Calculated properties

When Y₂RuZn in P4/mmm is calculated with DFT (r2SCAN), the ρ × λ (worst axis) is 11.8 ×10⁻¹⁶ Ω m².

We ran DFT (r2SCAN) on W₃NiB₃ in Cmcm and found that its ρ × λ (worst axis) is 16.1 ×10⁻¹⁶ Ω m².

When Pd₂₀Sb₇ in R3̄ is calculated with DFT (r2SCAN), the ρ × λ (worst axis) is 30.7 ×10⁻¹⁶ Ω m².

We ran DFT (r2SCAN) on La₈CoIrPt₂ in P2/m and found that its ρ × λ (worst axis) is 39.5 ×10⁻¹⁶ Ω m².